With r2SCAN+rVV10, we obtain for YB4(100)/CaO2H2(0001) a shortest distance across of 1.18 Å and an interface dipole of 2.01 eV.
Calculations on TiSi2O6 (space group C2/c) with r2SCAN yield a shear modulus of 72 GPa and a Young's modulus of 178 GPa.
With r2SCAN, we obtain for LaPd6Sn (space group P4/mmm) a states at the Fermi level per eV per atom of its element (La 5d) of 0.21, a states at the Fermi level per eV per atom of its element (La 4f) of 0.026, a states at the Fermi level per eV per atom of its element (Pd 4d) of 0.12, a states at the Fermi level per eV per atom of its element (Sn 5s) of 0.027 and a states at the Fermi level per eV per atom of its element (Sn 5p) of 0.39.
Calculations on Y5Au4In (space group P4/mmm) with r2SCAN yield a unscreened plasma energy of free electrons of 4.52 eV, a least unscreened plasma energy over polarisations of 4.01 eV, a lowest plasmon of 11.08 eV, a plasmonic quality −ε1/ε2 at 633 nm of 0.24, a sunlight absorbed by an opaque piece of 42 % and a daylight through a 10 nm film of 39 %.